DFT results

r2SCAN with spin–orbit coupling run on Ba3CaPdO6 (R-3c), holes finished: max. power factor/τ (T = 300 K) = 5.6 ×10¹⁰ W/(m K² s), max. power factor/τ (T = 600 K) = 8.9 ×10¹⁰ W/(m K² s), max. power factor/τ (T = 900 K) = 11 ×10¹⁰ W/(m K² s)
r2SCAN with spin–orbit coupling run on Au7IP10 (P-31m, trigonal), p-type transport (remark: The undoped crystal's own electrons and holes change the coefficient by 10 μV/K or more up to 10¹⁸ per cm³ at 600 K and up to 10¹⁹ at 900 K, and the second set's often at heavier doping and lower temperature too. Those values, of which some even have their sign reversed, hang on the gap, and on giving electrons and holes the same relaxation time. r2SCAN usually makes a gap too narrow. HSE06 gives these bands a gap of 0.83 eV) finished: max. power factor/τ (T = 300 K) = 21 ×10¹⁰ W/(m K² s), max. power factor/τ (T = 600 K) = 29 ×10¹⁰ W/(m K² s), max. power factor/τ (T = 900 K) = 32 ×10¹⁰ W/(m K² s)
r2SCAN with spin–orbit coupling run on C6H5NO7PbS (P-1), holes finished: max. power factor/τ (T = 300 K) = 10 ×10¹⁰ W/(m K² s), max. power factor/τ (T = 600 K) = 13 ×10¹⁰ W/(m K² s)
r2SCAN with spin–orbit coupling run on TaO2F (Imma), holes finished: max. power factor/τ (T = 300 K) = 26 ×10¹⁰ W/(m K² s), max. power factor/τ (T = 600 K) = 47 ×10¹⁰ W/(m K² s), max. power factor/τ (T = 900 K) = 63 ×10¹⁰ W/(m K² s)
HSE06 with spin–orbit coupling run on KCuO2 (Cmcm), electrons finished: max. power factor/τ (T = 300 K) = 20 ×10¹⁰ W/(m K² s), max. power factor/τ (T = 600 K) = 53 ×10¹⁰ W/(m K² s), max. power factor/τ (T = 900 K) = 70 ×10¹⁰ W/(m K² s)
HSE06 with spin–orbit coupling run on Mg4P6N12Te (I-43m), electrons finished: max. power factor/τ (Seebeck magnitude ≥ 100 μV/K, T = 300 K) = 6.4 ×10¹⁰ W/(m K² s), max. power factor/τ (Seebeck magnitude ≥ 100 μV/K, T = 600 K) = 24 ×10¹⁰ W/(m K² s)
HSE06 with spin–orbit coupling run on barium calcium bismuth arsenide BaCa2BiAs (P4mm, tetragonal), p-type transport finished: max. power factor/τ (T = 300 K) = 6.7 ×10¹⁰ W/(m K² s), max. power factor/τ (T = 600 K) = 15 ×10¹⁰ W/(m K² s), max. power factor/τ (T = 900 K) = 17 ×10¹⁰ W/(m K² s)
r2SCAN with spin–orbit coupling run on Ba4RhSbO8 (Cmmm), electrons (remark: The undoped crystal's own electrons and holes change the coefficient by 10 μV/K or more up to 10¹⁹ per cm³ at 600 K and up to 10¹⁹ at 900 K, and the second set's often at heavier doping and lower temperature too. Those values hang on the gap, and on giving electrons and holes the same relaxation time. r2SCAN usually makes a gap too narrow. HSE06 gives these bands a gap of 1.84 eV) finished: max. power factor/τ (T = 300 K) = 9.2 ×10¹⁰ W/(m K² s), max. power factor/τ (T = 600 K) = 18 ×10¹⁰ W/(m K² s), max. power factor/τ (T = 900 K) = 27 ×10¹⁰ W/(m K² s)
HSE06 with spin–orbit coupling run on YNbO4 (P2/c), holes finished: max. power factor/τ (T = 300 K) = 6.0 ×10¹⁰ W/(m K² s), max. power factor/τ (T = 600 K) = 22 ×10¹⁰ W/(m K² s), max. power factor/τ (T = 900 K) = 37 ×10¹⁰ W/(m K² s)
r2SCAN with spin–orbit coupling run on thallium copper selenide TlCu3Se2 (C2/m, monoclinic), p-type transport (remark: The undoped crystal's own electrons and holes change the coefficient by 10 μV/K or more up to 10¹⁹ per cm³ at 300 K, up to 10²⁰ at 600 K and up to 10²⁰ at 900 K, and the second set's often at heavier doping and lower temperature too. Those values, of which some even have their sign reversed, hang on the gap, and on giving electrons and holes the same relaxation time. r2SCAN usually makes a gap too narrow. HSE06 gives these bands a gap of 0.62 eV) finished: max. power factor/τ (T = 300 K) = 10 ×10¹⁰ W/(m K² s), max. power factor/τ (T = 600 K) = 23 ×10¹⁰ W/(m K² s), max. power factor/τ (T = 900 K) = 35 ×10¹⁰ W/(m K² s)
r2SCAN with spin–orbit coupling run on GaSnO(BO3) (Pnma), holes finished: max. power factor/τ (T = 300 K) = 6.6 ×10¹⁰ W/(m K² s), max. power factor/τ (T = 600 K) = 17 ×10¹⁰ W/(m K² s), max. power factor/τ (T = 900 K) = 27 ×10¹⁰ W/(m K² s)
r2SCAN with spin–orbit coupling run on TlC6OF5 (P-1), electrons finished: max. power factor/τ (T = 300 K) = 3.5 ×10¹⁰ W/(m K² s), max. power factor/τ (T = 600 K) = 9.5 ×10¹⁰ W/(m K² s), max. power factor/τ (T = 900 K) = 16 ×10¹⁰ W/(m K² s)